Calculated properties

HSE03 predicts that cubic BeMn3Se4 [P-43m, cubic] (remark: not the ground state) has a magnetic moment of 15.00 μB per formula unit.

PBEsol gives tetragonal CGeLaMn2Si [P4mm, tetragonal] (remark: another spin order may be lower) a magnetic moment of 0.87 μB per formula unit.

r2SCAN+rVV10 gives monoclinic CdMg11O24Zn12 [Pm, monoclinic] a magnetic moment of 0.00 μB per formula unit.

r2SCAN predicts that Na3SF [Pm-3m] has a magnetic moment of 0.00 μB per formula unit.

r2SCAN predicts that tetragonal MgMoTi2 [P4/mmm, tetragonal] has a magnetic moment of 0.00 μB per formula unit.

rev-vdW-DF2 gives rhombohedral CaP2Sn2 [R-3m, rhombohedral] a magnetic moment of 0.00 μB per formula unit.

r2SCAN gives orthorhombic Ca2Pb [Pnma, orthorhombic] a magnetic moment of 0.00 μB per formula unit.

PBE predicts that TiW2Re [Fm-3m] has a magnetic moment of 0.00 μB per formula unit.